orthorhombic Sr<sub>3</sub>SnSe<sub>2</sub>S<sub>2</sub> (Fmm2, #42) by r²SCAN, without spin-orbit coupling => CBM effective mass 0.27 m_e
2H-AlN, (0001) biaxial strain, ε<sub>∥</sub> = +2%, ε<sub>⊥</sub> = 0 by GLLB-SC => CBM effective mass 0.31 m_e